{"formula": "Ni9InGe2", "sg": "P4/mmm, tetragonal", "xc": "DFT (r2SCAN)", "average atomic basin volume of nickel from Bader analysis [Å^3]": 11.1, "average atomic basin volume of indium from Bader analysis [Å^3]": 13.8, "average atomic basin volume of germanium from Bader analysis [Å^3]": 12.4}
{"formula": "WFeSn", "sg": "F-43m", "xc": "DFT (r2SCAN)", "average atomic basin volume of tungsten from Bader analysis [Å^3]": 17.8, "average atomic basin volume of iron from Bader analysis [Å^3]": 13.5, "average atomic basin volume of tin from Bader analysis [Å^3]": 18.6}
{"formula": "Sr8Ag2Au", "sg": "C2/m, monoclinic", "xc": "DFT (r2SCAN)", "average atomic basin volume of strontium from Bader analysis [Å^3]": 35.9, "average atomic basin volume of silver from Bader analysis [Å^3]": 67.2, "average atomic basin volume of gold from Bader analysis [Å^3]": 70.1}
{"formula": "Sc2Hf2N3", "sg": "C2/m, monoclinic", "xc": "DFT (r2SCAN)", "average atomic basin volume of scandium from Bader analysis [Å^3]": 10.9, "average atomic basin volume of hafnium from Bader analysis [Å^3]": 15.7, "average atomic basin volume of nitrogen from Bader analysis [Å^3]": 13.1}